DFT results

[HSE] orthorhombic barium yttrium oxide (BaY₂O₄) (space group Pnma, #62): unit cell volume = 433.2 Å³, number of formula units Z = 4
[r²SCAN] trigonal Sr₂CN₂F₂ (space group P-3m1, #164): volume of the unit cell = 117.7 Å³, number of atoms in the cell = 7
[r²SCAN] La2MgO4 (space group P42/ncm): volume of the unit cell = 385.8 Å³, number of atoms in the cell = 28
[MACE-MPA-0 (machine-learned potential)] rhombohedral nickel(III) fluoride (space group R-3c, #167): unit-cell volume (hexagonal axes, 24 atoms) = 298.0 Å³, volume per atom = 12.42 Å³
[MACE-MPA-0 (machine-learned potential)] cubic Pd₂ZnIn (space group Fm-3m, #225): volume of the conventional unit cell = 260.2 Å³, number of atoms in the cell = 16, volume per atom = 16.26 Å³
[r²SCAN] elpasolite K₂NaScF₆: unit-cell volume = 600.4 Å³, number of atoms in the cell = 40
[r²SCAN] V4Pt2CN (space group P-3m1): cell volume V = 93.12 Å³, number of formula units Z = 1
[r²SCAN] NaSrGeNbO6 (space group R3): unit cell volume (hexagonal axes, Z = 3) = 343.8 Å³, volume per atom = 11.46 Å³
[MACE-MPA-0 (machine-learned potential)] Pd3HgC (space group Pm-3m): cell volume V = 72.70 Å³, number of formula units Z = 1
[r²SCAN] YBi5Ti3MoO18 (space group P1): volume of the unit cell = 362.6 Å³, number of formula units Z = 1, volume per atom = 12.95 Å³
[r²SCAN] tetragonal DyRu₂P₂ (space group I4/mmm, #139): cell volume V (10 atoms) = 156.3 Å³
[r²SCAN] tetragonal BaMgSn (space group P4/nmm, #129): unit cell volume (Z = 2) = 199.0 Å³
[MACE-MPA-0 (machine-learned potential)] trigonal zinc silicon diphosphide (ZnSiP₂) (space group P3m1, #156): volume of the conventional unit cell = 78.61 Å³, number of formula units Z = 1
[MACE-MPA-0 (machine-learned potential)] trigonal WTi₅N₃ (space group P3m1, #156): cell volume V (9 atoms) = 111.6 Å³
[TM] MgPtSi (space group Pnma): volume of the unit cell = 188.1 Å³, number of formula units Z = 4
[HISS] tetragonal ZrNi₂Si₂ (space group I4/mmm, #139): cell volume (Z = 2) = 133.5 Å³